Computed values

crystal & space group & case & functional & result & experimental value \\
\hline
RbCu2F5 & Pmc21 & - & r2SCAN & formation energy per atom -2.1 eV/atom & - \\
NaCl-type MgSe & - & uniaxial strain ∥ [110]: +3% & GW (G0W0 from PBEsol) & calculated minimum vertical band gap 3.477 eV & unstrained MgSe (zincblende, F-43m): band gap = 4.0 eV \\